Formula & Symmetry & Case & Method & Remark & Result \\
\hline
ordered Hg0.5Cd0.5Te & P3m1 & free holes & r2SCAN + spin-orbit coupling & The undoped crystal's own electrons and holes change the coefficient by 10 μV/K or more up to 10¹⁹ per cm³ at 300 K, up to 10¹⁹ at 600 K and up to 10²⁰ at 900 K, and the second set's often at heavier doping and lower temperature too. Those values, of which some even have their sign reversed, hang on the gap, and on giving electrons and holes the same relaxation time. r2SCAN usually makes a gap too narrow. HSE06 gives these bands a gap of 0.34 eV & peak relaxation-time-normalized power factor at room temperature with S at least 100 μV K⁻¹ in absolute value 3.9 ×10¹⁰ W/(m K² s) \\
Cu2AgSbS4 & I-42m & conduction electrons & r2SCAN + spin-orbit coupling & The undoped crystal's own electrons and holes change the coefficient by 10 μV/K or more up to 10¹⁸ per cm³ at 300 K, up to 10¹⁹ at 600 K and up to 10²⁰ at 900 K, and the second set's often at heavier doping and lower temperature too. Those values hang on the gap, and on giving electrons and holes the same relaxation time. r2SCAN usually makes a gap too narrow. HSE06 gives these bands a gap of 0.72 eV & (S²σ/τ)_max at room temperature 4.6 ×10¹⁰ W/(m K² s); (S²σ/τ)_max at T = 600 K 14 ×10¹⁰ W/(m K² s); (S²σ/τ)_max at T = 900 K 22 ×10¹⁰ W/(m K² s) \\
ZrTe5 & Cm & free holes & r2SCAN + spin-orbit coupling & The undoped crystal's own electrons and holes change the coefficient by 10 μV/K or more up to 10¹⁸ per cm³ at 300 K, up to 10¹⁹ at 600 K and up to 10²⁰ at 900 K, and the second set's often at heavier doping and lower temperature too. Those values hang on the gap, and on giving electrons and holes the same relaxation time. r2SCAN usually makes a gap too narrow. HSE06 gives these bands a gap of 0.29 eV & (S²σ/τ)_max at room temperature 9.7 ×10¹⁰ W/(m K² s); (S²σ/τ)_max at T = 600 K 21 ×10¹⁰ W/(m K² s); (S²σ/τ)_max at T = 900 K 30 ×10¹⁰ W/(m K² s) \\
half-Heusler SnPdZr & - & free holes & HSE06 + spin-orbit coupling & - & peak relaxation-time-normalized power factor at room temperature with S at least 100 μV K⁻¹ in absolute value 11 ×10¹⁰ W/(m K² s) \\
U2K2O7 & P21/c & conduction electrons & HSE06 + spin-orbit coupling & - & (S²σ/τ)_max at room temperature 8.3 ×10¹⁰ W/(m K² s); (S²σ/τ)_max at T = 600 K 19 ×10¹⁰ W/(m K² s); (S²σ/τ)_max at T = 900 K 24 ×10¹⁰ W/(m K² s) \\
Cd2GeSiAs4 & I-4 & free holes & r2SCAN + spin-orbit coupling & The undoped crystal's own electrons and holes change the coefficient by 10 μV/K or more up to 10¹⁸ per cm³ at 900 K, and the second set's often at heavier doping and lower temperature too. Those values hang on the gap, and on giving electrons and holes the same relaxation time. r2SCAN usually makes a gap too narrow. HSE06 gives these bands a gap of 1.01 eV & peak relaxation-time-normalized power factor at room temperature with S at least 100 μV K⁻¹ in absolute value 7.0 ×10¹⁰ W/(m K² s); peak relaxation-time-normalized power factor at 600 K with S at least 100 μV K⁻¹ in absolute value 30 ×10¹⁰ W/(m K² s) \\
CoSb2 & Pnnm & holes & HSE06 + spin-orbit coupling & - & (S²σ/τ)_max at room temperature 0.040 ×10¹⁰ W/(m K² s); (S²σ/τ)_max at T = 600 K 0.071 ×10¹⁰ W/(m K² s); (S²σ/τ)_max at T = 900 K 0.023 ×10¹⁰ W/(m K² s) \\
Na2Mg(SeO4)2·2H2O & P-1 & free holes & r2SCAN + spin-orbit coupling & The holes are so heavy that they may hop rather than move in bands, which the calculation assumes & (S²σ/τ)_max at room temperature 8.7 ×10¹⁰ W/(m K² s); (S²σ/τ)_max at T = 600 K 11 ×10¹⁰ W/(m K² s); (S²σ/τ)_max at T = 900 K 10 ×10¹⁰ W/(m K² s) \\
Hg2MgSe3 & Imm2 & conduction electrons & r2SCAN + spin-orbit coupling & The undoped crystal's own electrons and holes change the coefficient by 10 μV/K or more up to 10¹⁸ per cm³ at 900 K, and the second set's often at heavier doping and lower temperature too. Those values hang on the gap, and on giving electrons and holes the same relaxation time. r2SCAN usually makes a gap too narrow. HSE06 gives these bands a gap of 0.88 eV & (S²σ/τ)_max at room temperature 0.97 ×10¹⁰ W/(m K² s); (S²σ/τ)_max at T = 600 K 2.7 ×10¹⁰ W/(m K² s); (S²σ/τ)_max at T = 900 K 5.1 ×10¹⁰ W/(m K² s) \\
ordered Hf0.875Zr0.125O2 & P1 & free holes & r2SCAN + spin-orbit coupling & - & (S²σ/τ)_max at room temperature 14 ×10¹⁰ W/(m K² s); (S²σ/τ)_max at T = 600 K 29 ×10¹⁰ W/(m K² s); (S²σ/τ)_max at T = 900 K 34 ×10¹⁰ W/(m K² s) \\
Cu2ZrSe3 & C2/m & electrons & r2SCAN + spin-orbit coupling & The undoped crystal's own electrons and holes change the coefficient by 10 μV/K or more up to 10¹⁸ per cm³ at 600 K and up to 10¹⁹ at 900 K, and the second set's often at heavier doping and lower temperature too. Those values hang on the gap, and on giving electrons and holes the same relaxation time. r2SCAN usually makes a gap too narrow & (S²σ/τ)_max at room temperature 7.5 ×10¹⁰ W/(m K² s); (S²σ/τ)_max at T = 600 K 17 ×10¹⁰ W/(m K² s); (S²σ/τ)_max at T = 900 K 24 ×10¹⁰ W/(m K² s) \\
Sc2Te3 & Fddd & conduction electrons & HSE06 + spin-orbit coupling & - & (S²σ/τ)_max at room temperature 11 ×10¹⁰ W/(m K² s); (S²σ/τ)_max at T = 600 K 28 ×10¹⁰ W/(m K² s); (S²σ/τ)_max at T = 900 K 45 ×10¹⁰ W/(m K² s) \\
RhCuO2 & P63/mmc & free holes & HSE06 + spin-orbit coupling & - & (S²σ/τ)_max at room temperature 24 ×10¹⁰ W/(m K² s); (S²σ/τ)_max at T = 600 K 55 ×10¹⁰ W/(m K² s); (S²σ/τ)_max at T = 900 K 76 ×10¹⁰ W/(m K² s) \\
HfP2S6 & Fdd2 & conduction electrons & r2SCAN + spin-orbit coupling & - & (S²σ/τ)_max at room temperature 9.2 ×10¹⁰ W/(m K² s); (S²σ/τ)_max at T = 600 K 12 ×10¹⁰ W/(m K² s); (S²σ/τ)_max at T = 900 K 12 ×10¹⁰ W/(m K² s) \\
PdTmAs & Pnma & free holes & r2SCAN + spin-orbit coupling & The undoped crystal's own electrons and holes change the coefficient by 10 μV/K or more up to 10¹⁹ per cm³ at 300 K, up to 10²⁰ at 600 K and up to 10²⁰ at 900 K, and the second set's often at heavier doping and lower temperature too. Those values, of which some even have their sign reversed, hang on the gap, and on giving electrons and holes the same relaxation time. r2SCAN usually makes a gap too narrow. In the DFT code and without spin-orbit coupling, HSE06 gives these bands no gap & (S²σ/τ)_max at room temperature 6.3 ×10¹⁰ W/(m K² s); (S²σ/τ)_max at T = 600 K 6.6 ×10¹⁰ W/(m K² s); (S²σ/τ)_max at T = 900 K 7.0 ×10¹⁰ W/(m K² s) \\
Al2BaTe4 & P4/nbm & conduction electrons & r2SCAN + spin-orbit coupling & - & peak relaxation-time-normalized power factor at room temperature with S at least 100 μV K⁻¹ in absolute value 2.3 ×10¹⁰ W/(m K² s); peak relaxation-time-normalized power factor at 600 K with S at least 100 μV K⁻¹ in absolute value 8.7 ×10¹⁰ W/(m K² s) \\
ordered ZnSe0.875S0.125 & F-43m & free holes & r2SCAN + spin-orbit coupling & - & (S²σ/τ)_max at room temperature 7.6 ×10¹⁰ W/(m K² s); (S²σ/τ)_max at T = 600 K 25 ×10¹⁰ W/(m K² s); (S²σ/τ)_max at T = 900 K 45 ×10¹⁰ W/(m K² s) \\
benitoite (TiBaSi3O9) & - & conduction electrons & r2SCAN + spin-orbit coupling & The electrons are so heavy that they may hop rather than move in bands, which the calculation assumes & (S²σ/τ)_max at room temperature 23 ×10¹⁰ W/(m K² s); (S²σ/τ)_max at T = 600 K 22 ×10¹⁰ W/(m K² s); (S²σ/τ)_max at T = 900 K 19 ×10¹⁰ W/(m K² s) \\
CaGa2As2 & R-3m & holes & HSE06 + spin-orbit coupling & - & (S²σ/τ)_max at room temperature 2.2 ×10¹⁰ W/(m K² s); (S²σ/τ)_max at T = 600 K 5.9 ×10¹⁰ W/(m K² s); (S²σ/τ)_max at T = 900 K 11 ×10¹⁰ W/(m K² s) \\
CaTaNbO6 & P-31c & holes & HSE06 + spin-orbit coupling & - & (S²σ/τ)_max at room temperature 22 ×10¹⁰ W/(m K² s); (S²σ/τ)_max at T = 600 K 32 ×10¹⁰ W/(m K² s); (S²σ/τ)_max at T = 900 K 33 ×10¹⁰ W/(m K² s) \\
CdZn4Se5 & I-4m2 & holes & HSE06 + spin-orbit coupling & - & (S²σ/τ)_max at room temperature 6.1 ×10¹⁰ W/(m K² s); (S²σ/τ)_max at T = 600 K 14 ×10¹⁰ W/(m K² s); (S²σ/τ)_max at T = 900 K 27 ×10¹⁰ W/(m K² s) \\
AlCuTeS & Cc & conduction electrons & HSE06 + spin-orbit coupling & - & (S²σ/τ)_max at room temperature 11 ×10¹⁰ W/(m K² s); (S²σ/τ)_max at T = 600 K 29 ×10¹⁰ W/(m K² s); (S²σ/τ)_max at T = 900 K 55 ×10¹⁰ W/(m K² s) \\
BiGaO3 & R3c & electrons & r2SCAN + spin-orbit coupling & - & (S²σ/τ)_max at room temperature 10 ×10¹⁰ W/(m K² s); (S²σ/τ)_max at T = 600 K 26 ×10¹⁰ W/(m K² s); (S²σ/τ)_max at T = 900 K 40 ×10¹⁰ W/(m K² s) \\
Nowotny–Juza ZnLiAs & - & free holes & HSE06 + spin-orbit coupling & - & (S²σ/τ)_max at room temperature 7.7 ×10¹⁰ W/(m K² s); (S²σ/τ)_max at T = 600 K 29 ×10¹⁰ W/(m K² s); (S²σ/τ)_max at T = 900 K 58 ×10¹⁰ W/(m K² s) \\